Calculated properties

## Sr3N2 (strontium nitride) [No. 148]
r²SCAN results
vibrational entropy (50 K): 16.0 J/(mol K)
vibrational entropy (100 K): 51.5 J/(mol K)
vibrational entropy (200 K): 112.5 J/(mol K)
vibrational entropy (298 K): 156.0 J/(mol K)
vibrational entropy (600 K): 238.5 J/(mol K)
vibrational entropy (1000 K): 301.5 J/(mol K)

## CrFeAs4 (chromium iron arsenide) [No. 10]
r²SCAN results
energy above hull: 28 meV/atom
cohesive energy: 3.45 eV/atom
states at Fermi level: 0.36 per eV per atom
unenhanced Sommerfeld coefficient: 5.04 mJ/(mol K²)
density: 6.86 g/cm³

## Ru2CoAl2 intermetallic [No. 139], (001) face, 14.0 Å thick
PBEsol+DMFT results
electronic heat capacity coefficient γ: 60.10 mJ/(mol K²)

## Ba4Ag3Al intermetallic [No. 25]
r²SCAN results
energy above hull: 43 meV/atom
cohesive energy: 2.77 eV/atom
states at Fermi level: 0.66 per eV per atom
unenhanced Sommerfeld coefficient: 12.40 mJ/(mol K²)
density: 5.06 g/cm³

## Y3Ag3Ga8 intermetallic [No. 71]
r²SCAN results
energy above hull: 1 meV/atom
cohesive energy: 3.63 eV/atom
states at Fermi level: 0.21 per eV per atom
unenhanced Sommerfeld coefficient: 7.0 mJ/(mol K²)
density: 7.25 g/cm³

## NiGe (nickel germanide) [No. 198], -2% axial strain in the [111] direction
PBEsol+DMFT results
electronic heat capacity coefficient γ: 1.216 mJ/(mol K²)

## NbPt9Zn2 intermetallic [No. 123]
r²SCAN results
energy above hull: 0.0 meV/atom
cohesive energy: 5.57 eV/atom
states at Fermi level: 0.66 per eV per atom
unenhanced Sommerfeld coefficient: 18.8 mJ/(mol K²)
density: 18.2 g/cm³
formation energy with spin-orbit coupling: -0.505 eV/atom

## Y2S2Se [Immm]
PBEsol results
lowest optical phonon at the zone centre (negative if imaginary): 57.10 cm⁻¹
mean electronic relative permittivity: 6.593
mean linear thermal expansion coefficient at 300 K: 6.899 10⁻⁶/K
mean Grüneisen parameter at 300 K: 0.726
heat capacity at constant pressure at 300 K: 116.85 J/(mol K)
entropy at 298.15 K: 167.90 J/(mol K)

## SrAg10Ga2 [Fmmm]
r²SCAN results
energy above hull: 44 meV/atom
cohesive energy: 2.88 eV/atom
states at Fermi level: 0.29 per eV per atom
unenhanced Sommerfeld coefficient: 8.8 mJ/(mol K²)
density: 8.86 g/cm³

## Mn3Co4Al intermetallic [No. 139]
r²SCAN results
vibrational entropy (50 K): 4.8 J/(mol K)
vibrational entropy (100 K): 36.8 J/(mol K)
vibrational entropy (200 K): 120.8 J/(mol K)
vibrational entropy (298 K): 187.2 J/(mol K)
vibrational entropy (600 K): 317.6 J/(mol K)
vibrational entropy (1000 K): 417.6 J/(mol K)

## Sr3Ni2Sn4 intermetallic [No. 12]
r²SCAN results
energy above hull: 55 meV/atom
cohesive energy: 3.62 eV/atom
states at Fermi level: 0.54 per eV per atom
unenhanced Sommerfeld coefficient: 11.52 mJ/(mol K²)
density: 5.96 g/cm³
formation energy with spin-orbit coupling: -0.536 eV/atom

## Y2PdCu3Ga4 intermetallic [No. 115]
PBEsol+DMFT results
electronic heat capacity coefficient γ: 11.68 mJ/(mol K²)

## Sr2Pd6In intermetallic [No. 12]
r²SCAN results
energy above hull: 61 meV/atom
cohesive energy: 3.97 eV/atom
states at Fermi level: 0.32 per eV per atom
unenhanced Sommerfeld coefficient: 6.84 mJ/(mol K²)
density: 8.48 g/cm³

## CaLa2SnO6 (calcium lanthanum tin oxide) [No. 148]
r2SCAN, harmonic results
ratio of the lowest phonon gap's upper edge to its lower (1 if there is no gap) by r2SCAN: 1.03
zero-point energy by r2SCAN: 55.3 meV per atom
vibrational entropy at 298 K by r2SCAN: 240 J/(mol K)

## Ho5Ru19P12 (holmium ruthenium phosphide) [No. 189]
r²SCAN results
energy above hull: 0.0 meV/atom
states at Fermi level: 0.41 per eV per atom
unenhanced Sommerfeld coefficient: 35.3 mJ/(mol K²)
density: 9.79 g/cm³

## Ba2BiFeS5 (barium bismuth iron sulfide) [No. 62]
r2SCAN+rVV10 results
vibrational entropy (50 K): 45.9 J/(mol K)
vibrational entropy (100 K): 122.4 J/(mol K)
vibrational entropy (200 K): 241.2 J/(mol K)
vibrational entropy (298 K): 322.2 J/(mol K)
vibrational entropy (600 K): 473.4 J/(mol K)
vibrational entropy (1000 K): 586.8 J/(mol K)